DFT results

When F-43m BeTe(110) on F-43m ZnS(110) is calculated with r2SCAN+rVV10 with dielectric-dependent hybrid r2SCAN band edges (remark: this method missed its lab check), the Ec(BeTe) - Ec(ZnS) is 0.63 eV.
We ran r2SCAN+rVV10 on the cubic GaN(110)/BP(110) heterojunction (remark: this method missed its lab check) and found that its Ec(GaN) - Ec(BP) is -1.05 eV.
We ran r2SCAN+rVV10 on the AlP(100)/GaP(100) heterojunction, lattice match 2 (remark: this method missed its lab check) and found that its Ec(AlP) - Ec(GaP) is -0.51 eV.
We ran r2SCAN+rVV10 with dielectric-dependent hybrid r2SCAN band edges on the cubic GaN(110)/SiC(110) [F4̄3m] heterojunction (remark: this method missed its lab check) and found that its Ec(GaN) - Ec(SiC) is -0.15 eV. In experiments on the interface of SiC with GaN, the conduction band offset is 0.62 eV (in size, on 6H-SiC, type-II).